Compound; Space group; Functional; Remark; Result
Sn2GeGa5; P3m1; DFT-PBEsol; doubtful: two programs disagree under PBEsol; volume of the unit cell (8 atoms) 189.5 Å³
tetragonal CePdGa5; P4/mmm; DFT-r2SCAN; -; "volume of the unit cell 132.6 Å³; number of formula units Z 1"
cubic PbRuO3; Pm-3m; DFT-PBE; -; "volume of the unit cell 63.23 Å³; number of atoms in the cell 5"
cubic Mo3Zn; Pm-3n; MS-B86bl; -; "volume of the unit cell 119.4 Å³; number of formula units Z 2"
RhPtGe; F-43m; DFT-HSE06; -; "volume of the unit cell 188.5 Å³; number of formula units Z 4"
rhombohedral ordered Ga0.5Al1.5O3; R3; DFT-HSE06; -; "volume of the unit cell (hexagonal axes) 262.2 Å³; number of atoms in the cell 30"
tetragonal In5As4P; I4/m; r2SCAN+rVV10; -; "volume of the unit cell 444.0 Å³; number of formula units Z 2"
rhombohedral Y2InSe; R-3m; r2SCAN+SOC; -; volume of the unit cell (hexagonal axes, 12 atoms) 319.6 Å³